AlOsFe$_{2}$ (P4/nmm) by r2SCAN with spin-orbit coupling, self-consistent → MCA constant K from self-consistent r2SCAN calculations -14.92 MJ/m³, MAE per magnetic atom (r2SCAN, self-consistent) -2.356 meV
Fe4CoSiB2 (I4/mcm) by r2SCAN with spin-orbit coupling, self-consistent → MCA constant K from self-consistent r2SCAN calculations 0.28 MJ/m³, MAE per magnetic atom (r2SCAN, self-consistent) 0.027 meV